| Formula | Space group | System | Theory | Remark | Result |
|---|---|---|---|---|---|
| calcium nickel silver boride (CaNi3AgB) | P6/mmm, No. 191 | - | DFT-r2SCAN | - | CIELAB lightness 80; CIELAB a* (+ red, − green) -2; b* 2; C* (CIELAB color) 2 |
| calcium aluminum chromium oxide (Ca2AlCrO5) | Ima2, No. 46 | - | r2SCAN+U shifted to the HSE06 gap | - | static refractive index n(0) 1.85; electronic dielectric constant 3.43; RI at 589 nm 1.88; long-wavelength birefringence 0.062; birefringence at 589 nm 0.068; Abbe coefficient 41 |
| MgNi2AsO6 | P1, No. 1 | - | r2SCAN+U | - | rms vibrational amplitude of As in the a direction at 298 K 0.051 angstrom; √⟨u_b²⟩ of As at 298 K 0.051 angstrom; root-mean-square displacement of arsenic along the c axis at 298 K 0.053 angstrom; rms vibrational amplitude of O in the a direction at 298 K 0.066 angstrom; √⟨u_b²⟩ of O at 298 K 0.066 angstrom; root-mean-square displacement of oxygen along the c axis at 298 K 0.068 angstrom |
| magnesium indium telluride (Mg2In2Te5) | P-3m1, No. 164 | - | r2SCAN+rVV10 | - | aa component of the lattice thermal conductivity tensor at 300 K (BTE with r2SCAN force constants) 2.20 W m⁻¹ K⁻¹; κ_ph(300 K) parallel to b from the Peierls–Boltzmann equation at the r²SCAN level 2.20 W m⁻¹ K⁻¹; κ_L along c at 300 K (r2SCAN-BTE) 0.62 W m⁻¹ K⁻¹; thermal-conductivity-weighted median phonon mean free path at 300 K from r2SCAN BTE calculations 20.0 nm; average LTC at 300 K excluding isotope scattering, from r2SCAN Boltzmann transport calculations 1.68 W m⁻¹ K⁻¹; four-phonon scattering rate of heat-carrying phonons normalized to their total rate at 300 K (Boltzmann equation, r2SCAN functional) 15.7 % |
| Ti3O3N2 | Cmcm, No. 63 | - | DFT-r2SCAN | - | E_form -2.60 eV/atom |
| interface between Cd(0001) and baddeleyite-structured HfO2(001) | - | - | r2SCAN+rVV10 | this method failed a lab check: a work of adhesion's change between two substrates | W_sep 0.60 J m⁻²; adhesion energy W_ad (capped at twice the metal's surface energy) 0.60 J m⁻²; contact angle 73 degrees |
| La2Ir4CuSi3 | P-4m2 | - | DFT-r2SCAN | - | total DOS at the Fermi energy calculated with SOC 0.54 per eV per atom; cohesive energy with SOC 6.05 eV/atom |
| Ca5P3H | P6_3/mcm, No. 193 | - | DFT-r2SCAN | - | maximum polar LO phonon wavenumber 738 1/cm |
| boron antimonide (BSb) | F-43m, No. 216 | - | HSE06+D3 | - | cell volume per atom 17.2 Å3/atom |
| Ag2Ga2Se3S | C2, No. 5 | gallium vacancy (VGa), at the chemical potential limit most favorable to the defect | r2SCAN with HSE06 band edges | - | defect formation energy of the +3 charge state for E_F at the valence band edge 1.95 eV; defect formation energy of the +2 charge state for E_F at the valence band edge 1.86 eV; defect formation energy of the +1 charge state for E_F at the valence band edge 1.89 eV; defect formation energy of the 0 charge state for E_F at the valence band edge 2.02 eV; defect formation energy of the -1 charge state for E_F at the valence band edge 2.76 eV; defect formation energy of the -3 charge state for E_F at the valence band edge 4.92 eV |
| cesium gold carbide (CsAuC2) | P4/mmm, No. 123 | - | GW (G₀W₀@HSE06) | - | theoretical E_g 3.86 eV |
| HfZrAu | I4mm | (103) surface, ending in ZrAu over Hf and, on the other side, ending in Hf over ZrAu | DFT-r2SCAN | - | γ_avg 1.70 J m⁻²; directionally averaged mean tensile surface stress f 2.3 N/m |